Simulation summary

WFe2Pt9 (P4/mmm) by r2SCAN meta-GGA → g(EF) 0.67 per eV per atom
Al2GeTi6 (P-62m, hexagonal) by r2SCAN meta-GGA → g(EF) 0.76 per eV per atom
BiCuIn4Se8 (R3m, rhombohedral) by r2SCAN+rVV10 → g(EF) 0.027 per eV per atom
B4Cr3Si (Pmmm, orthorhombic) by r2SCAN meta-GGA → g(EF) 0.31 per eV per atom
As2GaNa2 (C2/m, monoclinic) by r2SCAN meta-GGA → g(EF) 0.16 per eV per atom
AuCaMg4 (Pmma, orthorhombic) by r2SCAN meta-GGA → g(EF) 0.40 per eV per atom
Ag3NiS8Sb3 (R-3m, rhombohedral) by r2SCAN meta-GGA → g(EF) 0.25 per eV per atom
Zr2TiN2 (C2/m) by r2SCAN meta-GGA → g(EF) 0.35 per eV per atom
Ca3P4Rh4 (Immm, orthorhombic) by r2SCAN meta-GGA → g(EF) 0.39 per eV per atom
SrZrP2 (R-3m) by r2SCAN meta-GGA → g(EF) 0.099 per eV per atom
Y3Ag4Zn2 (Amm2) by r2SCAN meta-GGA → g(EF) 0.68 per eV per atom
Co2GaPr (P2/m, monoclinic) by r2SCAN meta-GGA → g(EF) 0.44 per eV per atom
Ba2Ge2NNi2 (C2/m, monoclinic) by r2SCAN meta-GGA → g(EF) 0.40 per eV per atom
In2Pd3Sb (Cmcm, orthorhombic) by r2SCAN meta-GGA → g(EF) 0.43 per eV per atom
TiTaInC (P-6m2) by r2SCAN meta-GGA → g(EF) 0.35 per eV per atom
InScZn2 (Cmcm, orthorhombic) by r2SCAN meta-GGA → g(EF) 0.44 per eV per atom
CaCu9Zn2 (I4_1/amd, tetragonal) by r2SCAN meta-GGA → g(EF) 0.31 per eV per atom
Ni2PdSb6 (P-31m, trigonal) by r2SCAN meta-GGA → g(EF) 0.36 per eV per atom
Au6ScZr2 (C2/m, monoclinic) by r2SCAN meta-GGA → g(EF) 0.36 per eV per atom
Mo4Nb5Ni (P4/mmm, tetragonal) by r2SCAN meta-GGA → g(EF) 0.74 per eV per atom
AgCuSr3 (C2/m, monoclinic) by r2SCAN meta-GGA → g(EF) 0.68 per eV per atom
CaPd2 (P6_3/mmc, hexagonal) by r2SCAN meta-GGA → g(EF) 0.31 per eV per atom
LiNiZnGa (F-43m) by r2SCAN meta-GGA → g(EF) 0.32 per eV per atom
B7CrY3 (Cmcm, orthorhombic) by r2SCAN meta-GGA → g(EF) 0.18 per eV per atom
Al15Au3Cu2Y5 (I4mm, tetragonal) by r2SCAN meta-GGA → g(EF) 0.23 per eV per atom
AuPd (Pm-3m, cubic) by r2SCAN meta-GGA → g(EF) 0.62 per eV per atom
Ce5Mg41 (I4/m, tetragonal) by r2SCAN meta-GGA → g(EF) 0.39 per eV per atom
B6Nb2V3 (Cmmm, orthorhombic) by r2SCAN meta-GGA → g(EF) 0.33 per eV per atom
HfVAu4 (P4/mmm) by r2SCAN meta-GGA → g(EF) 0.37 per eV per atom
Al2Ir2Mn2TaZr (P-4m2, tetragonal) by r2SCAN meta-GGA → g(EF) 0.55 per eV per atom
Cu4Pd4Zn (I4/mmm, tetragonal) by r2SCAN meta-GGA → g(EF) 0.31 per eV per atom
C3Ta2Y2 (C2/m, monoclinic) by r2SCAN meta-GGA → g(EF) 0.43 per eV per atom